Simulation summary

At the r2SCAN+U level, Fe₅CaO₉ (P2₁/c) shows a unit cell volume of 634.8 Å³ and a number of atoms in the cell of 60.
According to DFT-LDA, PbHgAu₂Te₄ (I4̄2m) has a unit cell volume of 515.9 Å³ and a number of formula units Z of 2.
At the r2SCAN meta-GGA level, GaReMoC (P3̄m1) shows a unit cell volume (Z = 2) of 102.7 Å³ and a volume per atom of 12.83 Å³.
According to DFT-LDA, W₃SnSe₅Te₃ (P3m1) has a unit cell volume (Z = 1) of 272.3 Å³.
According to r2SCAN+D4, D024 Ni₃Ti has a unit cell volume (Z = 4) of 180.8 Å³.
According to r2SCAN+rVV10, Ba₂Sb₂HCl (Pm) has a unit cell volume (6 atoms) of 179.3 Å³.
According to r2SCAN meta-GGA, GaPrTeO₆ (P3̄1c) has a unit cell volume (18 atoms) of 237.4 Å³.
According to HSE06+D3, wurtzite-stannite MgCu₂SiS₄ has a unit cell volume of 290.6 Å³ and a number of atoms in the cell of 16.
At the MACE-MPA-0 (machine-learned potential) level, RuZrSr₂O₆ (C2/m) shows a unit cell volume (20 atoms) of 269.6 Å³ and a volume per atom of 13.48 Å³.
At the DFT (PBEsol) level, Ni₃Pt (Pmmm) shows a unit cell volume of 46.75 Å³, a number of atoms in the cell of 4 and a volume per atom of 11.69 Å³.
At the DFT (PBEsol) level, LaYSc2O6 (I-42m) shows a unit cell volume of 251.1 Å³ and a number of atoms in the cell of 20.
According to PET-MAD-S 1.6 (machine-learned potential), Sr2PtCd3Ga4 (P-4m2) has a unit cell volume (10 atoms) of 224.4 Å³.
According to DFT-LDA, NbWTaAsP₂ (Cm) has a unit cell volume of 367.8 Å³ and a number of atoms in the cell of 24.
At the MACE-MPA-0 (machine-learned potential) level, palladium(II) selenide (PdSe) (P6₃/mmc) shows a unit cell volume of 76.52 Å³ and a number of formula units Z of 2.
According to DFT (PBE), Ta₃Ti₂HfN₆ (Pmm2) has a unit cell volume (Z = 1) of 127.0 Å³.
According to r2SCAN meta-GGA, IrBaRbH₆ (P6₃mc) has a unit cell volume (18 atoms) of 259.7 Å³.
According to DFT (PBEsol), BiTa2Ge2Sb (P4mm) has a unit cell volume (6 atoms) of 115.9 Å³ and a volume per atom of 19.31 Å³.
According to TM, TiCo3 (I4/mmm) has a unit cell volume (Z = 2) of 92.21 Å³ and a volume per atom of 11.53 Å³.
At the r2SCAN meta-GGA level, LiTlSiO4 (Pnma) shows a unit cell volume (Z = 4) of 329.0 Å³.
According to r2SCAN meta-GGA, Zr₄NiN₅ (I4/m) has a unit cell volume of 233.2 Å³, a number of atoms in the cell of 20 and a volume per atom of 11.66 Å³.
At the r2SCAN meta-GGA level, AlGa₂Ir₃ (P4/mmm) shows a unit cell volume of 82.22 Å³ and a number of formula units Z of 1.
According to HSE06+D3, ZnYCCl (P3̄m1) has a unit cell volume of 134.9 Å³ and a number of atoms in the cell of 8.
At the r2SCAN+rVV10 level, Sn₄TeSe₃ (Pm) shows a unit cell volume of 228.4 Å³ and a number of formula units Z of 1.
At the rSCAN level, PbGe (F4̄3m) shows a unit cell volume (8 atoms) of 257.4 Å³.